Simulation summary

| Formula | Symmetry | System | Method | Mean isomer shift δ with respect to CaSnO$_3$ or SnO$_2$ [mm/s] |
|---|---|---|---|---|
| Sn$_2$InNaBr$_6$ | #1 | 119Sn Mössbauer resonance | r2SCAN+rVV10 | 3.71 |